Calculations on zircon-type ScVO4 (bands: hse06, direction: fastest, kelvin: 600, field: 100, length: 50, height: 0.3) with ensemble Monte Carlo (on r²SCAN's valleys corrected by HSE06, with an input set by hand) (remark: with an input chosen by hand, still rising where the simulation ends) yield a maximum of the electron velocity–field curve at 600 K of 0.403 10⁷ cm/s.